Simulation summary

* GaBAs₂ in R3m, rhombohedral, biaxially strained by -0.75% in the (0001) plane: PBEsol V/N 17.8 Å³/atom
* thallium calcium oxide Tl₂Ca₂O₅ in Cmcm, orthorhombic: PBE net magnetic moment μ 0.00 μB per atom